With r2SCAN+rVV10 with independent particles and HSE06's gap, we obtain for triclinic ClF2Si (P-1, No. 2) an electronic contribution to the relative permittivity at the independent-particle level of 2.68, a ν_d of 8.0, a polarization-dependent absorption edge shift of 3.28 eV, a theoretical maximum solar cell efficiency for a film 500 nm thick of 5.5 % and an abs. coeff. (589 nm) of 0.00 per μm.
With GGA-PBE, we obtain for hexagonal B4MoU (P6/mmm, No. 191) a net magnetization of 0.00 μB/atom.
Calculations on triclinic Br2CoO3Sb2 (P-1, No. 2) with r2SCAN+rVV10 yield a net magnetization of 0.00 μB/atom.
Calculations on trigonal MgPb2S3 (P-3m1, No. 164) with DFT-LDA yield a cell volume per atom of 22.2 Å³/atom.